First-principles data

Q: What does r2SCAN+rVV10 give for Cs2ThIBr5 (I4mm, No. 107)?
A: The zz component of the Cs electric-field-gradient tensor in its principal axis system is -1.56 ×10²¹ V/m², the quadrupole asymmetry parameter for cesium is 0.08, the unsigned quadrupole coupling constant (QCC) of Cs is 0.130 MHz, the highest-frequency Cs NQR line is 0.028 MHz, the zz component of the Th electric-field-gradient tensor in its principal axis system is 6.91 ×10²¹ V/m² and the quadrupole asymmetry parameter for thorium is 0.00.

Q: What does r2SCAN+U give for Na3Cr(CO3)(PO4) (P21/m)?
A: The zz component of the P electric-field-gradient tensor in its principal axis system is -1.14 ×10²¹ V/m² and the quadrupole asymmetry parameter for phosphorus is 0.24.

Q: What does DFT (r2SCAN) give for Li3Eu2NbN4 (C2/c, No. 15)?
A: The zz component of the Eu electric-field-gradient tensor in its principal axis system is 22.6 ×10²¹ V/m², the quadrupole asymmetry parameter for europium is 0.53, the unsigned quadrupole coupling constant (QCC) of Eu is 494 MHz, the highest-frequency Eu NQR line is 141 MHz, the zz component of the Nb electric-field-gradient tensor in its principal axis system is 5.27 ×10²¹ V/m² and the quadrupole asymmetry parameter for niobium is 0.14.

Task: estimate the DFT (r2SCAN) result for Y2Mn2Ni15 (R-3m, No. 166).
Answer: zz component of the Y electric-field-gradient tensor in its principal axis system 4.04 ×10²¹ V/m², quadrupole asymmetry parameter for yttrium 0.00, zz component of the Mn electric-field-gradient tensor in its principal axis system 4.15 ×10²¹ V/m², quadrupole asymmetry parameter for manganese 0.00, unsigned quadrupole coupling constant (QCC) of Mn 33.1 MHz and highest-frequency Mn NQR line 9.94 MHz

Q: What does DFT (r2SCAN) give for Ta2WGa2 (P4/mbm)?
A: The zz component of the Ga electric-field-gradient tensor in its principal axis system is -2.50 ×10²¹ V/m², the quadrupole asymmetry parameter for gallium is 0.32, the unsigned quadrupole coupling constant (QCC) of Ga is 10.3 MHz and the highest-frequency Ga NQR line is 5.25 MHz.

Task: estimate the r2SCAN+U result for Ba2Cu2FeF12 (P-1, No. 2).
Answer: zz component of the Ba electric-field-gradient tensor in its principal axis system 2.04 ×10²¹ V/m², quadrupole asymmetry parameter for barium 0.49, unsigned quadrupole coupling constant (QCC) of Ba 11.7 MHz, highest-frequency Ba NQR line 6.06 MHz, zz component of the Cu electric-field-gradient tensor in its principal axis system 10.8 ×10²¹ V/m² and quadrupole asymmetry parameter for copper 0.13

Task: estimate the DFT (r2SCAN) result for Na5GeP3 (P2_1/c, No. 14).
Answer: zz component of the Ge electric-field-gradient tensor in its principal axis system -4.01 ×10²¹ V/m², quadrupole asymmetry parameter for germanium 0.98, unsigned quadrupole coupling constant (QCC) of Ge 19.0 MHz and highest-frequency Ge NQR line 2.91 MHz

Task: estimate the r2SCAN+rVV10 result for CsAgSnBr4 (P2_1/m, No. 11).
Answer: zz component of the Sn electric-field-gradient tensor in its principal axis system -13.8 ×10²¹ V/m² and quadrupole asymmetry parameter for tin 0.53

Task: estimate the r2SCAN+U result for BaCaVF6 (P-31c).
Answer: zz component of the F electric-field-gradient tensor in its principal axis system 3.60 ×10²¹ V/m² and quadrupole asymmetry parameter for fluorine 0.44

Task: estimate the DFT (r2SCAN) result for MgAu2 (Cmcm, No. 63).
Answer: zz component of the Mg electric-field-gradient tensor in its principal axis system -0.18 ×10²¹ V/m², quadrupole asymmetry parameter for magnesium 0.34, unsigned quadrupole coupling constant (QCC) of Mg 0.873 MHz and highest-frequency Mg NQR line 0.256 MHz

Task: estimate the DFT (r2SCAN) result for La3Ni2Cu9 (Immm, No. 71).
Answer: zz component of the Ni electric-field-gradient tensor in its principal axis system -1.05 ×10²¹ V/m², quadrupole asymmetry parameter for nickel 0.22, unsigned quadrupole coupling constant (QCC) of Ni 4.12 MHz and highest-frequency Ni NQR line 2.07 MHz

Q: What does DFT (r2SCAN) give for Er2SiO5 (P2_1/c, No. 14)?
A: The zz component of the Si electric-field-gradient tensor in its principal axis system is 2.98 ×10²¹ V/m² and the quadrupole asymmetry parameter for silicon is 0.83.

Q: What does DFT (r2SCAN) give for TiMo8 (I4/mmm, No. 139)?
A: The zz component of the Ti electric-field-gradient tensor in its principal axis system is -0.57 ×10²¹ V/m², the quadrupole asymmetry parameter for titanium is 0.00, the unsigned quadrupole coupling constant (QCC) of Ti is 3.38 MHz and the highest-frequency Ti NQR line is 0.725 MHz.

Task: estimate the DFT (r2SCAN) result for Ta3Nb2Au (P4/mmm, No. 123).
Answer: zz component of the Nb electric-field-gradient tensor in its principal axis system 5.21 ×10²¹ V/m², quadrupole asymmetry parameter for niobium 0.00, unsigned quadrupole coupling constant (QCC) of Nb 40.3 MHz and highest-frequency Nb NQR line 6.71 MHz

Q: What does DFT (r2SCAN) give for LiBaB9O15 (R3c, No. 161)?
A: The zz component of the Li electric-field-gradient tensor in its principal axis system is 0.30 ×10²¹ V/m², the quadrupole asymmetry parameter for lithium is 0.00, the unsigned quadrupole coupling constant (QCC) of Li is 0.289 MHz, the highest-frequency Li NQR line is 0.144 MHz, the zz component of the Ba electric-field-gradient tensor in its principal axis system is 9.12 ×10²¹ V/m² and the quadrupole asymmetry parameter for barium is 0.00.

Q: What does DFT (r2SCAN) give for SrYON (Pbcm, No. 57)?
A: The zz component of the O electric-field-gradient tensor in its principal axis system is -1.36 ×10²¹ V/m², the quadrupole asymmetry parameter for oxygen is 0.43, the unsigned quadrupole coupling constant (QCC) of O is 0.842 MHz, the highest-frequency O NQR line is 0.244 MHz, the zz component of the N electric-field-gradient tensor in its principal axis system is 0.87 ×10²¹ V/m² and the quadrupole asymmetry parameter for nitrogen is 0.75.